Compound	Space group	Case	Method	Electronic heat capacity coefficient γ [mJ/(mol K²)]
Ta8Co	I4/mmm	-3% biaxial strain in the (001) plane, other dimensions held	PBEsol+DMFT	16.740
Nb3Cr8Zn	P3m1, #156	-	PBEsol+DMFT	30.01
RhAl7	P4/mmm, #123	-	PBEsol+DMFT	6.352
PtRh	R-3m	-	PBEsol+DMFT	9.086